Computed values

crystal; symmetry; theory; result
sodium titanium selenide (NaTiSe2); I-4m2, No. 119; r2SCAN meta-GGA; lowest optical-branch frequency at the BZ center (negative for an imaginary mode) 52.85 cm^-1
strontium bismuth copper sulfide (SrBiCuS3); P21/m, No. 11; r2SCAN meta-GGA; "frequency of the strongest IR mode 144 cm^-1; IIR of the strongest band 1000 km/mol; summed IR intensity ΣI_IR 2984 km/mol; highest polar LO phonon frequency 286 cm^-1"